PET-OMat-S (machine-learned potential) gives MgN₄Sn₃ in Pm3̄m, cubic a bulk modulus K of 133 GPa.
r2SCAN gives L12 Tl₃Y a bulk modulus K of 54 GPa.
r²SCAN+rVV10 predicts that C₁₀H₁₆N₂O₈ in P1̄, triclinic has a bulk modulus K of 21 GPa.
r2SCAN gives LuCuO2 in R-3m a bulk modulus K of 134 GPa.
r2SCAN predicts that B₂FeNb₂ in P4/mbm, tetragonal has a bulk modulus K of 247 GPa.
HSE06 gives SrLaAuGa in F-43m a bulk modulus K of 49 GPa.
r2SCAN predicts that Ca₂NaSe in P4/nmm, tetragonal has a bulk modulus K of 22 GPa.
r2SCAN gives Ge₃Ir₄NiY₂ in P4̄m2, tetragonal a bulk modulus K of 179 GPa.
r²SCAN+rVV10 predicts that SbSn₅Te₄ in I4/mmm, tetragonal has a bulk modulus K of 48 GPa.
r2SCAN gives Ge₂LaMgPd₂ in P3̄m1, trigonal a bulk modulus K of 100 GPa.
MACE-MPA-0 (machine-learned potential) predicts that wurtz-stannite Ag₂CdS₄Si has a bulk modulus K of 52 GPa.
PET-MAD-S 1.6 (machine-learned potential) gives Bi₄Cd₃MgNa₂Rb₂ in Fmm2, orthorhombic a bulk modulus K of 19 GPa.